Computed values

| crystal | symmetry | functional | result |
|---|---|---|---|
| hexagonal Mn$_{3}$Sn | P6$_{3}$/mmc, No. 194 | PBE+D3 | volume of the unit cell (Z = 2) 110.5 Å³ |
| monoclinic As$_{2}$Ba$_{2}$Mn$_{2}$O | C2/m, No. 12 | DFT (r2SCAN) | conventional cell volume 323.5 Å³; number of formula units Z 2 |
| orthorhombic Al$_{5}$CrFe$_{6}$ | Cmmm, No. 65 | DFT (r2SCAN) | unit-cell volume (24 atoms) 299.0 Å³; volume per atom 12.46 Å³ |
| cubic double perovskite GaO$_{6}$SbSr$_{2}$ | - | DFT (PBEsol) | unit-cell volume (40 atoms) 489.9 Å³ |
| triclinic AuCu$_{4}$Ni$_{2}$ | P$\bar{1}$, No. 2 | DFT (r2SCAN) | unit cell volume 84.14 Å³; number of formula units Z 1 |
| rhombohedral Nb$_{2}$PdS$_{4}$ | R$\bar{3}$m, No. 166 | r²SCAN+rVV10 | unit cell volume (hexagonal axes, 21 atoms) 369.0 Å³ |
| monoclinic Pb$_{5}$SnTe$_{6}$ | C2/m, No. 12 | GFN1-xTB (tight binding) | conventional cell volume (24 atoms) 700.5 Å³ |
| orthorhombic Dy$_{2}$O$_{11}$Sr$_{2}$V$_{4}$ | Cmmm, No. 65 | PBE+U | unit-cell volume (38 atoms) 474.6 Å³ |
| Al4N2PSb | Cm | SevenNet-l3i5 (machine-learned potential) | conventional cell volume 246.2 Å³; number of atoms in the cell 16 |
| Zr6MoAg | C2/m | PET-OMat-S (machine-learned potential) | conventional cell volume 340.1 Å³; number of atoms in the cell 16; volume per atom 21.26 Å³ |
| BiNi2GaO6 | R3 | DFT (r2SCAN) | conventional cell volume (hexagonal axes) 318.0 Å³; number of formula units Z 3 |
| tetragonal GaPd$_{2}$SnSr | P4/nmm, No. 129 | DFT (r2SCAN) | unit cell volume (10 atoms) 217.9 Å³ |
| tetragonal IrNb$_{3}$Pd$_{2}$ | P4/mmm, No. 123 | MS0 | cell volume 94.53 Å³; number of atoms in the cell 6; volume per atom 15.75 Å³ |
| trigonal Bi$_{2}$La$_{3}$Te | P$\bar{3}$m1, No. 164 | DFT (PBEsol) | conventional cell volume 206.4 Å³; number of atoms in the cell 6 |
| tetragonal Cr$_{3}$O$_{15}$W$_{2}$ | I$\bar{4}$, No. 82 | DFT (r2SCAN) | volume of the unit cell 1458 Å³; number of formula units Z 4 |
| orthorhombic HfSi$_{2}$Ta | Pmmm, No. 47 | LAK | unit cell volume 67.29 Å³; number of atoms in the cell 4 |
| Ti4AlGaC2 | P-6m2 | DFT (r2SCAN) | volume of the unit cell 110.1 Å³; number of formula units Z 1 |
| Hf2Ni8AsP3 | Amm2 | PET-OMat-S (machine-learned potential) | unit cell volume 348.0 Å³; number of formula units Z 2; volume per atom 12.43 Å³ |
| WOI3 | C2/m | rev-vdW-DF2 | unit-cell volume 592.3 Å³; number of atoms in the cell 20 |
| rhombohedral Ga$_{2}$Hg$_{3}$O$_{6}$ | R$\bar{3}$c, No. 167 | DFT (PBEsol) | volume of the conventional unit cell (hexagonal axes) 1127 Å³; number of formula units Z 6; volume per atom 17.08 Å³ |
| orthorhombic Al$_{4}$TiW | F222, No. 22 | MACE-MPA-0 (machine-learned potential) | unit cell volume (Z = 4) 375.2 Å³ |
| hexagonal MoO$_{4}$W | P$\bar{6}$m2, No. 187 | PET-MAD-S 1.6+D3(BJ) (machine-learned potential) | unit-cell volume 69.59 Å³; number of formula units Z 1; volume per atom 11.60 Å³ |
| orthorhombic GeHf$_{3}$O$_{8}$ | Pmmm, No. 47 | vdW-DF-cx | volume of the conventional unit cell 142.9 Å³; number of atoms in the cell 12 |
| monoclinic Ag$_{2}$O$_{4}$PdPt | P2/m, No. 10 | r²SCAN-L | unit cell volume 109.0 Å³; number of formula units Z 1; volume per atom 13.62 Å³ |